We ran r²SCAN+SOC on CrRu$_{3}$ (P6$_{3}$/mmc, No. 194) and found that its orbital magnetic moment of chromium with spins along c is -0.004 μB and its m$_{L}$(Cr) with spins along the a direction is -0.001 μB.
We ran r²SCAN+SOC on CsCrGeTe$_{3}$ (P2$_{1}$/m, No. 11) and found that its orbital magnetic moment of chromium with spins along the b axis is 0.020 μB.